Simulation summary

crystal  symmetry  functional  result
Mg₆CdZnO₈  #123  r2SCAN  electronic permittivity 3.50; ionic permittivity 10.8; refractive index 1.87; birefringence 0.035; reflectance below the gap 0.092; electronic polarisability 17.3 Å³ per formula unit
ScSnMoO₆  #102  HSE06  electronic permittivity 4.92; refractive index 2.22; birefringence 0.123; reflectance below the gap 0.143; electronic polarisability 14.3 Å³ per formula unit
Ca2TiSn2O8  C2/m  r2SCAN  electronic permittivity 3.85; ionic permittivity 12.6; refractive index 1.96; birefringence 0.227; reflectance below the gap 0.106; electronic polarisability 20.1 Å³ per formula unit
La₃BeCrS₇  #173  r2SCAN and HSE06  electronic permittivity 6.34; ionic permittivity 9.86; refractive index 2.52; birefringence 0.060; reflectance below the gap 0.186; electronic polarisability 41.0 Å³ per formula unit
SrCaNiF₆  #163  r2SCAN+U and HSE06  electronic permittivity 2.06; ionic permittivity 5.89; refractive index 1.43; birefringence 0.025; reflectance below the gap 0.032; electronic polarisability 8.56 Å³ per formula unit
GdScO₃  #62  HSEsol  electronic permittivity 4.25
Ba₃ZnTiWO₉  #186  r2SCAN  electronic permittivity 4.36; ionic permittivity 20.0; refractive index 2.09; birefringence 0.025; reflectance below the gap 0.124; electronic polarisability 26.2 Å³ per formula unit
Na2U2O7  C2/m  HSE06  electronic permittivity 3.56; refractive index 1.89; birefringence 0.213; reflectance below the gap 0.094; electronic polarisability 17.6 Å³ per formula unit
Cs₂Pt₃US₆  #69  r2SCAN+rVV10 and PBEsol+U  electronic permittivity 6.89; ionic permittivity 4.93; refractive index 2.62; birefringence 0.694; reflectance below the gap 0.201; electronic polarisability 49.3 Å³ per formula unit
InVO₄  #63  r2SCAN  electronic permittivity 3.86; lowest optical vibration at Γ 108 cm⁻¹; highest vibration at Γ, with the longitudinal shift 1008 cm⁻¹
MnAlSi  #107  r2SCAN  electronic permittivity 19.0; ionic permittivity 22.0; refractive index 4.36; birefringence 0.066; reflectance below the gap 0.393; electronic polarisability 7.29 Å³ per formula unit
Ca₂NiTe₄O₁₀Cl₂  #2  r2SCAN+U and HSE06  electronic permittivity 3.74; ionic permittivity 11.5; refractive index 1.93; birefringence 0.222; reflectance below the gap 0.101; electronic polarisability 35.9 Å³ per formula unit
Bi₇Ta₃O₁₈  #12  HSE06  electronic permittivity 5.37; refractive index 2.32; birefringence 0.106; reflectance below the gap 0.158; electronic polarisability 57.8 Å³ per formula unit
Sr6N2Te3  I4/mmm  HSE06  electronic permittivity 5.51; refractive index 2.35; birefringence 0.061; reflectance below the gap 0.162; electronic polarisability 48.1 Å³ per formula unit
orthorhombic CuNb₂O₆  -  PBEsol+U  electronic permittivity 6.06; ionic permittivity 18.8; refractive index 2.46; birefringence 0.031; reflectance below the gap 0.178; electronic polarisability 15.2 Å³ per formula unit
FeS₂O₆  #2  r2SCAN+U and HSE06  electronic permittivity 2.59; ionic permittivity 3.30; refractive index 1.61; birefringence 0.107; reflectance below the gap 0.054; electronic polarisability 10.7 Å³ per formula unit